Simulation summary

At the r²SCAN+SOC level, Cl1 O4 P1 Sn2 (Ama2, no. 40) shows a spin splitting of the valence band of 0.00 meV, a valence-band spin-splitting coefficient α of 0.06 eV Å, a spin-splitting energy ΔE (CB) of 3 meV and a coefficient α of the linear-in-k spin splitting in the conduction band of 0.16 eV Å.
According to r2SCAN meta-GGA, Al3 As4 B2 N1 (R3m, no. 160) has a lowest optical phonon frequency at Γ (imaginary shown as negative) of 63.72 cm-1.
At the r²SCAN+SOC level, hole-type charge carriers in Ba2 Li1 N4 Re1 (P21/m, no. 11) shows a maximum S²σ/τ at room temperature of 11 ×10¹⁰ W/(m K² s), a maximum S²σ/τ at 600 K of 15 ×10¹⁰ W/(m K² s) and a maximum S²σ/τ at 900 K of 16 ×10¹⁰ W/(m K² s).
According to r²SCAN+rVV10, Cd1 Cs1 Np1 Te3 (Cmcm, no. 63) has a mean net atomic charge of Cs from Bader analysis of 0.79 e, a mean net atomic charge of Cd from Bader analysis of 0.48 e, a mean net atomic charge of Np from Bader analysis of 1.67 e and a mean net atomic charge of Te from Bader analysis of -0.98 e.
At the HSE06 hybrid DFT level, Dy2 Er1 K3 O6 (C2/m, no. 12) (remark: 4f levels left out) shows a calculated minimum direct band gap of 5.66 eV.
According to r2SCAN meta-GGA, La1 Nb1 Si1 (I4/mmm, no. 139) has a maximum sphere-projected spin moment of 0.08 Bohr magnetons.
At the r²SCAN+rVV10 with HSE06 band edges level, a Li dopant on a Ca site in Ca1 Se2 Sr1 (P4/nmm, no. 129) (at the chemical potential limit most favorable to the defect) (remark: further charges may be stable) shows a ΔEf(q = +2) with the Fermi energy at the VBM of 1.46 eV, a ΔEf(q = +1) with the Fermi energy at the VBM of 1.40 eV, a ΔEf(q = 0) with the Fermi energy at the VBM of 1.17 eV and a ΔEf(q = -1) with the Fermi energy at the VBM of 1.65 eV.
At the r2SCAN meta-GGA level, Nb on Ge(111) shows an areal energy density of the interface of 0.06 J/m2.
At the r²SCAN+rVV10 level, C8H2O4F4·2H2O (P21/c, no. 14) shows an energy above the convex hull of 213 meV atom⁻¹, a cohesive energy of 4.94 eV atom⁻¹ and a calculated density of 2.00 g cm⁻³.
According to r2SCAN meta-GGA, Co3 Mn1 Nb2 (R-3m, no. 166) has a Drude plasma frequency of 1.81 eV, a Fermi-surface rms average of vF of 1.36 ×10⁵ m/s, a product of electrical resistivity ρ and carrier mean free path λ of 22.6 ×10⁻¹⁶ Ω m², a smallest intraband plasma frequency of 1.72 eV, a maximum plasma frequency of 1.86 eV and a resistivity × MFP along the best axis of 22.0 ×10⁻¹⁶ Ω m².
At the DFT-LDA level, Mg2 Pd3 Sn2 (R3m, no. 160) shows a mean atomic volume of 17.7 Å³ per atom.
At the r2SCAN meta-GGA level, Y4ZnS2 (Cmcm) shows a mean net atomic charge of Y from Bader analysis of 1.44 e, a mean net atomic charge of Zn from Bader analysis of -2.21 e and a mean net atomic charge of S from Bader analysis of -1.77 e.
At the r2SCAN meta-GGA level, hcp La(10-11) surface shows an E_surf of 0.75 J/m2.
At the DFT (PBEsol) level, Br1 Cl1 Li2 (P-4m2, no. 115) (at 2 GPa) shows a lowest optical phonon frequency at Γ (imaginary shown as negative) of 77.36 cm-1, a mean electronic dielectric constant ε∞ of 2.795, a long-wavelength index of refraction (isotropic average) of 1.672 and a birefringence n∥ − n⊥ relative to the optic axis of -0.002.
At the r2SCAN meta-GGA level, Cu1 H6 Rh1 Sr1 (P312, no. 149) shows an electron mass m* in the basal (ab) plane of 0.72 m_0 and an electron effective mass along c of 0.75 m_0.
At the DFT (PBEsol) level, InGa2AlP4 (P-42m) (+0.5% biaxial strain in the (001) plane) (remark: doubtful) shows a total (electronic + ionic) dielectric constant of 12.6.